At the r2SCAN+rVV10 level, orthorhombic InAgRb2Br6 in Pmc21 shows a unit cell volume (Z = 2) of 618.6 Å³ and a volume per atom of 30.93 Å³.